AlCuNiZr (F-43m, No. 216); MACE-MPA-0 (machine-learned potential); compression modulus: 144 GPa
InNiTl2F6 (Fm-3m, No. 225); r2SCAN+U; me* (DOS): 1.6 mₑ; effective DOS Nc (T = 300 K): 5e+19 per cm³; separation between the lowest conduction band and the next one of the same spin: 1.37 eV; spin splitting between the conduction band edges: 0.92 eV; mh: 1.3 mₑ; effective hole mass for density of states calculations: 3.4 mₑ
Al2Pd5Ni (Pbam, No. 55); r2SCAN; Al quadrupolar coupling constant CQ (absolute value): 2.34 MHz; maximum aluminum nuclear quadrupole resonance (NQR) frequency: 0.698 MHz
Ag2Pd2Mg (C2/m, No. 12); r2SCAN; Pd quadrupolar coupling constant CQ (absolute value): 45.7 MHz; maximum palladium nuclear quadrupole resonance (NQR) frequency: 12.2 MHz; electric field gradient Vzz at Ag: -1.24 ×10²¹ V/m²; Ag-site field-gradient asymmetry parameter: 0.32
Al3Zr2Hf2 (P6/mmm, No. 191); r2SCAN (remark: metallic, and in good metals electrons carry most of the heat); Wiedemann–Franz electronic thermal conductivity at 300 K: 29 W/m-K; bulk/shear modulus ratio: 1.24; speed of sound (longitudinal): 5.70 km/s; transverse sound velocity: 3.55 km/s; average acoustic velocity: 3.92 km/s; Debye temp.: 434 K; κph,min: 0.99 W/m-K
Te3SeO8 (P-1, No. 2); r2SCAN+rVV10; me* (37° from a*): 0.72 mₑ; electron effective mass in a direction tilted 32 degrees from the a axis: 1.7 mₑ; electron effective mass at 11° from the normal to the ab plane: 4.4 mₑ
MgSr3O (Pm-3m, No. 221); SevenNet-l3i5 (machine-learned potential); compression modulus: 31 GPa
Fe2VSe4 (Cm); r2SCAN+rVV10; formation energy from the elements: -0.52 eV per atom
Na2LiN3H6 (P4_2/m, No. 84), N self-interstitial; r2SCAN with HSE06 band edges; (0/+) defect level above the top of the valence band: 1.37 eV; (0/+) defect level below the bottom of the conduction band: 2.62 eV; (-/0) defect level above the top of the valence band: 3.46 eV; (-/0) defect level below the bottom of the conduction band: 0.53 eV
MoTe2 monolayer contacted by NbSe2; r2SCAN+rVV10; energy per unit area to separate the interface into unrelaxed slabs: 0.363 J/m²; vertical distance between the monolayer and the surface: 3.386 Å; WF of the contact: 5.796 eV; VL shift on addition of the two-dimensional layer: -0.725 eV
Sn2Pd4Ti3 (P-3m1, No. 164); r2SCAN; electric field gradient Vzz at Sn: -5.33 ×10²¹ V/m²; Sn-site field-gradient asymmetry parameter: 0.00
Nb2O14S3 (Pna2_1, No. 33); r2SCAN shifted to the HSE06 gap; lowest photon energy with direct absorption coefficient α_dir ≥ 1 μm⁻¹: 4.78 eV; theoretical onset–gap separation (E_onset − E_gap): 0.03 eV; lowest photon energy with direct absorption coefficient α_dir ≥ 10 μm⁻¹: 4.84 eV; direct absorption coefficient at 589 nm: 0.00 per μm; theoretical maximum power conversion efficiency of a 0.5 μm thick solar cell from direct absorption: 0.0 %
TiLaO3 (R-3c, No. 167); r2SCAN+U; single-crystal elastic constant C11: 316 GPa; single-crystal elastic constant C12: 153 GPa; single-crystal elastic constant C13: 106 GPa; single-crystal elastic constant C33: 262 GPa; single-crystal elastic constant C44: 49.1 GPa; single-crystal elastic constant C14: 1.1 GPa
Nb2K4O7 (C2/m, No. 12); r2SCAN; splitting of the top two valence bands: 0.10 eV
ordered Mg0.5Cd0.5S (Pmc2_1, No. 26); PBEsol; shear modulus (VRH average): 17.28 GPa; Hill Young's modulus EH: 47.28 GPa; Poisson's ratio from the Hill-averaged bulk and shear moduli: 0.368; longitudinal wave velocity of the polycrystalline aggregate: 4.840 km/s; polycrystalline transverse sound velocity: 2.213 km/s
Cr3BO6 (Pnma, No. 62); r2SCAN (remark: the magnetic order is undecided); maximum on-site magnetic moment: 2.31 Bohr magnetons; saturation magnetic polarisation Js: 0.00 T; lowest energy among non-FM spin configurations, referenced to FM: -36 meV per magnetic atom
MgP2O6 (C2/c, No. 15); r2SCAN; electric field gradient Vzz at Mg: -0.64 ×10²¹ V/m²; Mg-site field-gradient asymmetry parameter: 0.60; Mg quadrupolar coupling constant CQ (absolute value): 3.09 MHz; maximum magnesium nuclear quadrupole resonance (NQR) frequency: 0.873 MHz; electric field gradient Vzz at P: -7.69 ×10²¹ V/m²; P-site field-gradient asymmetry parameter: 0.29
Ag8SiS6 (Pna2_1, No. 33); r2SCAN (remark: it relaxed far from the starting structure); formation energy from the elements: -0.29 eV per atom
ZnSr2SbP (P2_1/m, No. 11), Zn-site Mn; r2SCAN+rVV10 with HSE06 band edges; (-/0) defect level above the top of the valence band: 0.96 eV; (-/0) defect level below the bottom of the conduction band: 0.03 eV
TlCdO5As (C2/c, No. 15); r2SCAN + SOC; energy separation of the spin-split valence bands: 0.00 meV; k-linear spin-splitting coefficient of the valence band: 0.00 eV Å; CB spin splitting: 0.00 meV; spin-splitting parameter α of the conduction band: 0.00 eV Å
PdNiCo2N (P4/mmm, No. 123); r2SCAN; plasma frequency: 2.86 eV; vF,rms: 2.23 ×10⁵ m/s; product of resistivity and mean free path: 16.5 ×10⁻¹⁶ Ω m²; smallest intraband plasma frequency: 2.85 eV; maximum plasma frequency: 2.86 eV; resistivity–mean free path product along the best axis: 16.1 ×10⁻¹⁶ Ω m²
ordered In0.25Al0.75P (I-42m, No. 121), (110) facet; r2SCAN; surface energy σ: 0.96 J/m²
Ga6AuSr (P4/mmm, No. 123); r2SCAN; Im ε_inter at ħω = 3 eV: 20; Im ε_inter at ħω = 5 eV: 5.3
C12H18MoN4O4 (Cc, No. 9); r2SCAN+rVV10; hull distance: 192 meV per atom; cohesive energy per atom: 4.70 eV per atom; mass density: 1.72 g/cm^3